DFT results

According to HSE06, CsOsF8 (space group P4/nmm) has a calculated band-gap energy of 2.89 eV. According to r2SCAN, Sc5GaAl2 (space group I4/mcm) has a Re ε_r at 633 nm wavelength of -3.2 and a dielectric loss factor ε″ at 633 nm wavelength of 12. According to r2SCAN+D3(BJ), C20H16 (space group P-1) (remark: doubtful: the cell isn't fully relaxed) has a harmonic average of the effective mass of holes over crystal directions of 2.975 mₑ. According to HSE06, SrCa2O3 (space group P-3m1) has a HSE06 Fermi surface complexity factor for electrons of 3.5, a HSE06 electron effective mass along the lightest direction of 0.53 mₑ, a maximum eigenvalue of the electron effective mass tensor at the HSE06 level of 0.58 mₑ, a smallest HSE06-calculated vertical energy difference between the electron band and the next band near the CB edge of 2.11 eV, an assured HSE06 conduction-band complexity factor of 3.5 and an assured conduction-band density of states effective mass at the HSE06 level of 1.26 mₑ.